Computed values

Calculations on Ni1 Ru1 Sc2 Te2 (I-42d) with r2SCAN+rVV10 yield a volume of 19.5 Å³ per atom.

With DFT-r2SCAN, we obtain for Br1 Cl1 Cs2 F2 (R-3m) a volume of 35.0 Å³ per atom.